First-principles data

K2YbI4 (space group I4/mmm)
functional: r2SCAN+rVV10 shifted to the HSE06 gap
optical absorption edge at 1 μm⁻¹ (direct transitions only): 3.10 eV
calculated E_onset − Eg: 0.04 eV
optical absorption edge at 10 μm⁻¹ (direct transitions only): 3.98 eV
589 nm absorption coefficient due to k-conserving transitions: 0.00 per μm
ideal PCE at 0.5 μm absorber thickness (direct transitions only): 3.4 %